Within DFT (r2SCAN), NH4In2I3 (P3m1) is found to have a cell volume of 234.5 Å³ and a number of atoms in the cell of 10.
Ba2GeO2S2 (P21/m) was studied in MACE-MPA-0+D3(BJ) (machine-learned potential), where its volume of the unit cell (Z = 2) equals 314.9 Å³.
Within DFT-PBEsol, SnCs4GeCl12 (R-3m) is found to have a volume of the conventional unit cell (hexagonal axes, 54 atoms) of 1634 Å³.
Within DFT-PBEsol, RhCoNi3 intermetallic (Imm2) is found to have a volume of the conventional unit cell (Z = 2) of 111.5 Å³ and a volume per atom of 11.15 Å³.